Simulation summary

defect chalcopyrite mercury selenogallate (I-4); WC; cell volume V (14 atoms): 356.5 Å³
NaCsTe (sodium cesium telluride) (P4/nmm); r2SCAN; cell volume V: 264.4 Å³; number of atoms in the cell: 6